First-principles data

## BaAgZn₂ in R3m, no. 160, neutral Zn-on-Ag antisite defect, 32-atom cell, from the pure elements
DFT-r2SCAN results
E_f: -0.05 eV

## CaSnO₃/PbTiO₃ heterojunction, coherently strained to (001)-oriented LSAT
a dielectric-dependent hybrid+SOC results
remark: this method failed a lab check: barrier for electrons
conduction band lineup (PbTiO₃ measured from CaSnO₃): -1.01 eV

## AuICl4 in C2/c
r2SCAN+rVV10 results
⟨V_Bader⟩(Au): 18.8 Å3
⟨V_Bader⟩(I): 42.8 Å3
⟨V_Bader⟩(Cl): 28.8 Å3

## Ca₃Ga₂P₄ in C2/c, no. 15, Ca vacancy, site 8f at 0.12 0.37 0.98
r2SCAN with HSE06 band edges results
E(-/0) - E_VBM: 0.01 eV
E_CBM - E(-/0): 1.67 eV
E(2-/-) - E_VBM: 0.06 eV
E_CBM - E(2-/-): 1.63 eV

## NaLiAs2S4 in P1, (011) surface
DFT-r2SCAN results
E_surf: 0.18 J/m2

## BaCa₂Ag₂ in Cmc2₁, no. 36
DFT-r2SCAN results
free-carrier plasma energy without interband screening: 2.51 eV
lowest bare plasma energy over all polarisations: 2.28 eV
lowest-energy plasmon: 8.33 eV
−ε′/ε″ (633 nm): 1.7
solar absorptance of an opaque sample: 32 %
luminous transmittance of a 10 nm thick film: 57 %

## Tl₂PaBr₆ in P2₁/c, no. 14
r2SCAN+rVV10 results
m*_DOS (electrons): 9.1 mₑ
effective conduction band density of states (300 K): 6.9e+20 per cm³
spacing of the two lowest conduction bands in the spin channel of the CBM: 0.00 eV
energy of the opposite-spin conduction band minimum above the CBM: 0.43 eV
effective hole mass for density of states calculations: 13 mₑ
hole effective density of states (Nv) at 300 K: 1.2e+21 per cm³

## CuCrSe₂ (copper chromium diselenide) in R3m, no. 160, (101̄4)-oriented surface, half a plane of Cu termination above CrSe, from the bulk band edges
DFT-r2SCAN results
surface electron affinity χ: 4.79 eV

## α-quartz germania, H interstitial
DFT-r2SCAN results
remark: the host may rearrange around H_i(-1)
E(-/+) - E_VBM: 3.84 eV

## Ca3BiTe in Cmce
r2SCAN+rVV10 results
number of 6s electrons per bismuth atom in filled states: 1.8
centre of gravity of the occupied Bi 6s states with respect to the top of the valence band: -10.78 eV
number of 6p electrons per bismuth atom in filled states: 4.9
centre of gravity of the occupied Bi 6p states with respect to the top of the valence band: -2.15 eV
number of 5s electrons per tellurium atom in filled states: 1.9
centre of gravity of the occupied Te 5s states with respect to the top of the valence band: -12.21 eV

## LaAu₃Ga₄ in P4/mmm, no. 123
DFT-r2SCAN results
first-neighbor distance r(Au–Ga): 2.60 Å
first-neighbor distance r(La–Au): 3.37 Å

## MgAl₂Te₂Se₂ in P1, no. 1
r2SCAN+rVV10 and r2SCAN results
electron polaron coupling constant α: 0.621
stabilisation energy of the electron polaron: 24 meV
polaron effective mass m*_p (electron): 0.42 mₑ
average ħω_LO: 38 meV

## PtTe2 in P-3m1
r2SCAN+rVV10 results
CIELAB lightness: 84
redness (a*): -3
yellowness (b*): 1
C* (CIELAB color): 3

## NaCaNi₂Ti₈N₁₂ in Pmma, no. 51
DFT-r2SCAN results
bulk modulus B_0: 210 GPa

## In₃GaTe₂Se₂ in R3m, no. 160, +1.5% shear strain between [1-100] and [11-20]
PET-MAD-S 1.6+D3(BJ) (machine-learned potential) results
remark: without LO-TO splitting
highest Γ-point phonon frequency: 248 1/cm

## Mg₆Ag₃Cd in P2₁/m, no. 11, neutral Mg vacancy, Mg-rich
DFT-r2SCAN results
E_f: 0.24 eV